| Compound | Space group | Theory | Result |
|---|---|---|---|
| Mn2Ni2SbAs | F-43m | r²SCAN | volume of the unit cell 1525 Å³; number of formula units Z 16; volume per atom 15.89 Å³ |
| tetragonal SrCu2O2 | I4_1/amd, tetragonal | rVV10 | volume of the unit cell (Z = 4) 303.2 Å³ |
| monoclinic HfTiSi2 | P2_1/m, monoclinic | GGA-PBE | volume of the unit cell 128.7 Å³; number of formula units Z 2; volume per atom 16.08 Å³ |
| monoclinic Sr2Ga2Ge | C2/m, monoclinic | GGA-PBEsol | volume of the unit cell 526.3 Å³; number of formula units Z 4 |